When VO2F in Pnma (at 600 K) is calculated with r2SCAN+rVV10, the median free path of the heat carriers is 3.0 nm, the κ-weighted median phonon speed is 2.9 km/s and the median phonon lifetime (heat-carrying modes) is 1.1 ps.

We ran PBEsol on PdTiZr in P4/nmm (+1.6% biaxial strain in the (001) plane, other dimensions held) and found that its lowest ω_opt(Γ) (< 0 if imaginary) is 82.53 1/cm.

We ran r2SCAN on CsNaGa2H8 in R-3 and found that its energy offset between the first and second valence bands is 0.03 eV.

We ran r2SCAN+rVV10 on Hf3TeSe8 in R-3m and found that its E_form is -1.1 eV per atom.